Calculated properties

With r2SCAN+U, we obtain for perovskite YTiO3 (Pnma) a total spin moment of 1.0 μB/formula unit.
Calculations on Sc5Pd2Ga5 (Immm, #71) with PBEsol yield a total spin moment of 0.00 μB/formula unit.
With r2SCAN, we obtain for NiCrVO5 (C2/c) a total spin moment of 0.00 μB/formula unit.
Calculations on NaTiO(BO3) (Pnma, #62) with r2SCAN yield a total spin moment of 0.00 μB/formula unit.
Calculations on CdZn3Ge4N8 (P1, #1) with r2SCAN+rVV10 yield a total spin moment of 0.00 μB/formula unit.
Calculations on Mn5Ni6Al (Immm, #71) with PBEsol (remark: another spin order may be lower) yield a total spin moment of 21.00 μB/formula unit.
Calculations on Co2AgRu4 (Imm2) with PBEsol (remark: doubtful; another spin order may be lower) yield a total spin moment of 1.68 μB/formula unit.
With r2SCAN, we obtain for Sc5Zr2N9 (P4/mmm) a total spin moment of 0.00 μB/formula unit.
Calculations on HfGa (P4/mmm, #123) with r2SCAN yield a total spin moment of 0.00 μB/formula unit.
With r2SCAN, we obtain for WTe7S8O32 (P1, #1) a total spin moment of 0.00 μB/formula unit.
Calculations on Ca3WO6 (R-3, #148) with r2SCAN yield a total spin moment of 0.00 μB/formula unit.
With PBE, we obtain for CeRe4P2 (Cmmm, #65) a total spin moment of 0.00 μB/formula unit.
With HSE06, we obtain for CoTeO4 (I4_1md, #109) a total spin moment of 0.00 μB/formula unit.
Calculations on CoFe (P2_1/m, #11) with revPBE yield a total spin moment of 4.29 μB/formula unit.
With PBEsol, we obtain for LiFeAs (P4/nmm) a total spin moment of 0.00 μB/formula unit.
With r2SCAN+rVV10, we obtain for BaCd3O4 (I-42m, #121) a total spin moment of 0.00 μB/formula unit.
Calculations on Na3FeO3 (P2_1/c, #14) with r2SCAN+U yield a total spin moment of 0.00 μB/formula unit.
Calculations on CaMnSiO4 (Pnma, #62) with r2SCAN yield a total spin moment of 0.00 μB/formula unit.
Calculations on Li3NbS4 (P-43m) with r2SCAN+rVV10 yield a total spin moment of 0.00 μB/formula unit.
Calculations on K3LiGe4 (Pnma) with HSE06 yield a total spin moment of 0.00 μB/formula unit.
Calculations on Na2SrSiO4 (P2_13, #198) with r2SCAN yield a total spin moment of 0.00 μB/formula unit.
Calculations on Ba3TeO6 (C2/c, #15) with r2SCAN yield a total spin moment of 0.00 μB/formula unit.
Calculations on BN (Fmm2, #42) with r2SCAN+D4 yield a total spin moment of 0.00 μB/formula unit.
Calculations on LiMn2O4 (P2_13, #198) with r2SCAN+U (remark: the magnetic order is undecided) yield a total spin moment of 2.00 μB/formula unit.
Calculations on La2Ni3Ru3B4 (P6/mmm, #191) with r2SCAN yield a total spin moment of 0.00 μB/formula unit.
With r2SCAN, we obtain for Ba2SrCa7 (Cmmm) a total spin moment of 0.2 μB/formula unit.
With r2SCAN, we obtain for Sr4S3 (R-3m, #166) a total spin moment of 0.08 μB/formula unit.
With PBE, we obtain for HfMnAl (Amm2, #38) a total spin moment of 0.00 μB/formula unit.
Calculations on ThPt2Ge2 (I4/mmm, #139) with r2SCAN+rVV10 yield a total spin moment of 0.00 μB/formula unit.
Calculations on Sc3Ti4N8 (R-3m, #166) with r2SCAN yield a total spin moment of 0.00 μB/formula unit.
Calculations on FeAg3F7 (Cmmm, #65) with LAK (remark: other calculations of this phase find no net moment) yield a total spin moment of 3.98 μB/formula unit.
With BEEF-vdW, we obtain for WV2O6 (P42/mnm) (remark: other calculations of this phase find no net moment) a total spin moment of 3.92 μB/formula unit.